First-principles data

r²SCAN predicts that LiHfGe (space group I4/mmm) has a magnetic moment of 0.00 μB/formula unit. HSE06 predicts that Ba2ZnCuP2 (space group P-6m2) (remark: another spin order may be lower) has a magnetic moment of 0.69 μB per formula unit.